Simulation summary

ordered Mg$_{0.5}$Cd$_{0.5}$Co$_4$B$_4$ [#59] by r2SCAN => volume 9 Å³ per atom
Cu$_2$LuO$_2$ScSe$_2$ [#99], -4.5% uniaxial strain along [110] by PBEsol => volume 15 Å³ per atom
AlMgN$_3$Sr$_2$ [#14] by r2SCAN => volume 15 Å³ per atom
Pt$_3$Rh [#129] by PBEsol => volume 15 Å³ per atom
Ga3Ge2 [C2/c] by r2SCAN => volume 21 Å³ per atom
Al$_3$Ti [#123] by PET-OMat-S (machine-learned potential) => volume 16 Å³ per atom
As$_7$O$_{32}$SbSc$_8$ [#121] by r2SCAN => volume 12 Å³ per atom
Ba$_2$Pd$_4$Sn$_3$Sr [#115] by r2SCAN => volume 26 Å³ per atom